First-principles data

Crystal; Space group; Functional; Result
Pu2LaRb3Te6; C2/m, #12; hybrid DFT (HSE06); calculated minimum direct band gap 2.23 eV
C10H7N3O; P-1, #2; hybrid DFT (HSE06); "calculated minimum direct band gap 3.37 eV; calculated band gap with SOC 3.22 eV"
RhCaF5; C2/c, #15; hybrid DFT (HSE06); "calculated minimum direct band gap 3.12 eV; calculated band gap with SOC 3.10 eV"
BaCu2O2; I41/amd; r²SCANh; "calculated minimum direct band gap 2.34 eV; mass density 5.99 g/cm3; ΔE vs. competing phases -20 meV per atom"
PdBaO3; R-3m, #166; hybrid DFT (HSE06); "calculated minimum direct band gap 2.24 eV; calculated band gap with SOC 1.97 eV"
ZnCu2F6; Pnnm, #58; hybrid DFT (HSE06); calculated minimum direct band gap 4.84 eV
(NH4)3P3O6N3H3·H2O; P21, #4; hybrid DFT (HSE06); "calculated minimum direct band gap 6.46 eV; calculated band gap with SOC 6.47 eV"
BaGdAgTe2Se; Cmcm; hybrid DFT (HSE06); "calculated minimum direct band gap 1.49 eV; calculated band gap with SOC 1.32 eV"